DFT results

H1 Si1 Y1 (#63) / vdW-DF-cx / volume of the conventional unit cell (12 atoms): 174.8 Å³
Ag2 Cs2 Hf1 S1 Se3 (#1) / DFT (PBEsol) / volume of the conventional unit cell (Z = 1): 268.1 Å³
C1 Mo2 Si1 (#44) / r2SCAN meta-GGA / volume of the conventional unit cell (8 atoms): 95.69 Å³
Ge1 Hf1 V1 (#69) / r2SCAN meta-GGA / volume of the conventional unit cell: 393.3 Å³ / number of formula units Z: 8
Ag2 Cs2 Hg1 Se4 Zn1 (#21) / AM05 / volume of the conventional unit cell: 547.4 Å³ / number of atoms in the cell: 20 / volume per atom: 27.37 Å³
Ge2N2O (Cmc21) / PET-OMAD-S (machine-learned potential) / volume of the conventional unit cell (20 atoms): 276.4 Å³ / volume per atom: 13.82 Å³
C15 Li1 Nb10 S6 Ta6 Ti2 (#157) / r2SCAN meta-GGA / volume of the conventional unit cell: 514.0 Å³ / number of formula units Z: 1
B5 P3 Sb2 (#160) / r2SCAN meta-GGA / volume of the conventional unit cell (hexagonal axes, Z = 3): 425.6 Å³